formula & symmetry & theory & volume of the unit cell (hexagonal axes) [Å³] & number of formula units Z \\
\hline
Pd6Se & R-3m, rhombohedral & GGA-PBEsol & 314.0 & 3 \\